Simulation summary

Crystal  Space group  Method  Result
Sr2MgAu2  C2/m  r²SCAN  enthalpy of formation -0.68 eV atom⁻¹
Na2CuZnAl3Si2  Imm2  r²SCAN  magnetization M 0.00 μB/atom